Crystal & Space group & Theory & Strongest infrared line [cm-1] & Strongest infrared line's intensity [km/mol] & Total infrared intensity [km/mol] & Highest polar longitudinal frequency [cm-1] \\
\hline
NaBeAs & P6₃/mmc & r2SCAN & 582 & 798 & 1036 & 621 \\
Ag₂Al₂Se₃S & C2 & r2SCAN & 420 & 641 & 2331 & 457 \\
antifluorite Ca₂Sn & - & r2SCAN & 148 & 710 & 710 & 182 \\
Cs₂PtI₆ & Fm-3m & r2SCAN+rVV10 and r2SCAN & 53 & 122 & 200 & 179 \\
WMo₂Se₂S₄ & P3m1 & r2SCAN+rVV10 and r2SCAN & 377 & 37.0 & 112 & 466 \\
BaCu₂SnSe₄ & Ama2 & r2SCAN+rVV10 and r2SCAN & 116 & 120 & 1012 & 248 \\
Ba₅As₄ & Cmce & r2SCAN+rVV10 and r2SCAN & 111 & 491 & 2153 & 167 \\
SrMn(SeO4)2 & R-3 & r2SCAN+U and HSE06 & 850 & 1933 & 4986 & 914 \\